Crystal, Symmetry, Method, Remark, Magnetic moment [μB/formula unit]
NaMgAlF6, Imma, r²SCAN, -, 0.00
K3Au3Bi2, R-3m, r²SCAN+rVV10, -, 0.00
Mn3Co, I4/mmm, PBEsol, doubtful, 0.49
PrPtSb, P6_3mc, r²SCAN, 4f moments left out, 0.00
SrPbRu2O6, Imm2, LDA, another spin order may be lower, 2.64
CuZr3S6, P1, r²SCAN, -, 0.00
BiNi2ScO6, R3, r²SCAN, -, 0.00
Fe3Co3SiP2, P-62m, r²SCAN, -, 8.51
RhMo2Te4, P1, r²SCAN+rVV10, -, 0.00
CrMnCoSi, F-43m, PBEsol+SOC, doubtful, 2.01
Cs2FeS2, Ibam, LDA, another spin order may be lower, 3.8
CeYSeS, R3m, r²SCAN, -, 1.19
Na2ZnF6, Fm-3m, r²SCAN, -, 0.00
MnNiO2, P2/m, LAK, -, 0.00
RbC4PO3, P1, r²SCAN+rVV10, -, 0.00
LiNiZrO4, Pmc2_1, r²SCAN, -, 0.00
Pr2Sn2O7, Fd-3m, r²SCAN, 4f moments left out, 0.00
NiSO4, Cmcm, r²SCAN0, in its own antiferromagnetic order, 0.00
Ca3SnSe4, P2/c, r²SCAN, -, 0.00
Li2Ag5In, P4/mmm, r²SCAN, -, 0.00
MnAl, Pm-3m, optB86b-vdW, another spin order may be lower, 1.86
K2Li2PbO4, C2/m, r²SCAN, -, 0.00
SnGe9, P2_1, r²SCAN+rVV10, -, 0.00
FeCo6, R-3m, PBEsol, -, 11.99